Calculated properties

crystal  symmetry  system  functional  remark  result
scheelite-type DyNbO₄  -  Nb-site vanadium  r2SCAN with HSE06 band edges  further charges may be stable  number of unpaired electrons in the +2 charge state 0.00; number of unpaired electrons in the 0 charge state 0.00; number of unpaired electrons in the -1 charge state 1; number of unpaired electrons in the -2 charge state 2
minrecordite CaZn(CO₃)₂  -  Zn-site Li (Li_{Zn})  r2SCAN with HSE06 band edges  further charges may be stable  number of unpaired electrons in the 0 charge state 1; number of unpaired electrons in the -1 charge state 0.00
cubic BaF₂  #225  Ba-site Mn (Mn_{Ba})  r2SCAN with HSE06 band edges  -  number of unpaired electrons in the -3 charge state 4
Ba3Al(BO3)3  R-3  La on Ba's site  r2SCAN with HSE06 band edges  further charges may be stable  number of unpaired electrons in the +1 charge state 0.00; number of unpaired electrons in the 0 charge state 1
Ca₆HfO₈  #225  O-site Cl (Cl_{O}), crystallographic site 24e, x/a = 0.22, y/b = 0, z/c = 0  r2SCAN with HSE06 band edges  further charges may be stable  number of unpaired electrons in the +1 charge state 0.00; number of unpaired electrons in the 0 charge state 1
ordered Mg₀.₂₅Cd₀.₅Zn₀.₂₅Te  #82  Cd-site In (In_{Cd}), 2b site (0, 0, 0.5)  r2SCAN+rVV10 with HSE06 band edges  -  number of unpaired electrons in the +1 charge state 0.00; number of unpaired electrons in the 0 charge state 1; number of unpaired electrons in the -1 charge state 0.00
double perovskite Ba₂InTaO₆  -  Ta antisite on the In site (Ta_{In})  r2SCAN with HSE06 band edges  further charges may be stable  number of unpaired electrons in the +2 charge state 0.00; number of unpaired electrons in the +1 charge state 1; number of unpaired electrons in the 0 charge state 2; number of unpaired electrons in the -1 charge state 3; number of unpaired electrons in the -2 charge state 2; number of unpaired electrons in the -3 charge state 1
chalcopyrite CuGaS₂  -  Ga self-interstitial (Gaᵢ)  r2SCAN with HSE06 band edges  -  number of unpaired electrons in the +2 charge state 1; number of unpaired electrons in the +1 charge state 0.00; number of unpaired electrons in the -1 charge state 0.00